compound	symmetry	case	theory	remark	result	experiment
scheelite-type BaMoO4	I41/a	-	G₀W₀@r2SCAN	-	theoretical difference between the direct and fundamental G0W0 band gaps without excitonic effects 0.00 eV	-
(111) cubic Sr2Si surface	Fm-3m, cubic	Sr termination above Si	r2SCAN meta-GGA	-	tensile surface stress τ averaged over in-plane directions 1.2 N/m	-
VCaLiF6	P312, trigonal	-	r2SCAN+U	-	electric field gradient V_zz at F 5.60 ×10²¹ V/m²; F quadrupolar asymmetry parameter η_Q 0.51	-
SrTl2O4	Pnma, orthorhombic	-	r2SCAN meta-GGA	-	modulus of elasticity in shear 44.6 GPa; Young's modulus 119 GPa; Poisson coefficient 0.33; ρ 9.15 g cm⁻³; modulus of hydrostatic compression 116 GPa; elastic anisotropy index Aᵁ 0.06	-
rhombohedral As2Te3	-	-	r2SCAN+rVV10	-	E_hull 17 meV per atom; cohesion energy 2.72 eV per atom; ρ 6.24 g cm⁻³; formation energy with SOC 0.013 eV per atom	As2Te3 (C2/m): cohesive energy = 2.64 eV per atom (heats of formation), formation enthalpy = -0.0788 eV/atom; As2Te3 (monoclinic, C2/m): density = 6.25 g/cm³
Sr2AgZn	Fm-3m	-	DFT-LDA	-	lowest zone-center optical phonon frequency (negative if imaginary) 65.76 cm⁻¹	-
Pd2La5As	I4/mcm, tetragonal	-	r2SCAN meta-GGA	-	La 5d partial density of states at the Fermi level per eV per La atom 1.23; La 4f partial density of states at the Fermi level per eV per La atom 0.13; Pd 4d partial density of states at the Fermi level per eV per Pd atom 0.22; As 4s partial density of states at the Fermi level per eV per As atom 0.031; As 4p partial density of states at the Fermi level per eV per As atom 0.15	-
Pd2Co	Immm, orthorhombic	90-degree spiral spin configuration	GGA-PBEsol	-	theoretical bandgap energy 0.00 eV	-
ZrVW	Imma	-	r2SCAN meta-GGA	-	44 component of the elastic stiffness tensor in Voigt notation 57.3 GPa; 55 component of the elastic stiffness tensor in Voigt notation 45.4 GPa; 66 component of the elastic stiffness tensor in Voigt notation 42.0 GPa	-
Zn2GeSiN4	I-42m, tetragonal	-	r2SCAN meta-GGA	-	modulus of elasticity in shear 114 GPa; Young's modulus 289 GPa; Poisson coefficient 0.27; ρ 5.57 g cm⁻³; modulus of hydrostatic compression 206 GPa; elastic anisotropy index Aᵁ 0.90	-
WMnPb2O6	Fm-3m, cubic	-	r2SCAN+U	has imaginary modes; without LO-TO splitting	highest-frequency Γ mode without LO–TO splitting 844 cm⁻¹	-
Al2Ir2Fe2TiZr	P-4m2, tetragonal	-	r2SCAN meta-GGA	-	modulus of elasticity in shear 130 GPa; Young's modulus 325 GPa; Poisson coefficient 0.25; ρ 10.2 g cm⁻³; modulus of hydrostatic compression 217 GPa; elastic anisotropy index Aᵁ 0.01	-